Simulation summary

compound & symmetry & case & theory & remark & result \\
\hline
CaZrV$_2$O$_8$ & I-4m2 & - & r2SCAN, of the electrons alone, at long wavelengths & - & birefringence Δn 0.224; optical index n 2.096 \\
Ca$_2$TeCl$_2$ & P-3m1 & in the Sr$_2$TeCl$_2$ lattice & HSEsol & - & calculated E$_g$ (direct) 3.519 eV \\
Ba$_4$Zr$_3$TiO$_{12}$ & P4/mmm & - & r2SCAN + SOC & - & magnitude of the valence-band spin splitting 0.00 meV; linear spin-splitting coefficient for holes 0.00 eV Å; conduction-band spin splitting 0.00 meV; CB spin-splitting coefficient α 0.00 eV Å \\
LaFe$_2$B$_2$ & I4/mmm & - & r2SCAN & - & real part of the relative permittivity at 633 nm 4.5; imaginary part of the relative permittivity at 633 nm 14 \\
GdTl₃Br₆ & C2 & - & r2SCAN+rVV10 shifted to the HSE06 gap & - & refractive index at 589 nm approximately along c* 1.95; real part of the refractive index at 589 nm with the electric field 8° off the a axis 2.02; refractive index for 589 nm light polarised parallel to the b-axis 2.03 \\
Y$_6$ScS$_8$ & Fm-3m & - & r2SCAN & - & unscreened Drude plasma frequency ħω_p 4.35 eV; lowest plasmon energy 2.33 eV; transparency bandwidth above the plasmon resonance 0.00 eV; localised surface plasmon Q factor (−ε$_1$/ε$_2$) for 633 nm light 1.7; solar energy absorption of an opaque layer 39 %; visible transmittance T$_{vis}$ at a film thickness of 10 nm 85 % \\
SrCaAgIn & F-43m & - & r2SCAN & - & real part of the relative permittivity at 633 nm -0.10; imaginary part of the relative permittivity at 633 nm 7.0 \\
HgAsO$_3$ & P-31m & - & HSE06 & - & calculated E$_g$^dir 2.86 eV; calculated E$_{gap}$ with SO coupling 2.54 eV; calculated direct band gap with SOC 2.86 eV \\
C & Fd-3m & P on C's site next to interstitial H & HSE06 & shallow levels aren't counted & lowest stable charge state 0 e \\
KBr(110)/CuGaS$_2$(101), lattice match 2 & - & - & r2SCAN+rVV10 & - & W$_{sep}$ 0.445 J/m^2; d$_{min}$ (film–substrate) 2.49 Å; interface dipole potential -1.78 eV \\
Cu$_{10}$ZnFe$_4$Sn$_5$S$_{20}$ & I-42m & - & HSE06 & - & calculated bandgap energy 1.4 eV \\
Ni$_3$CuSn$_2$ & P6/mmm & - & r2SCAN & - & heat of formation 0.0 eV per atom \\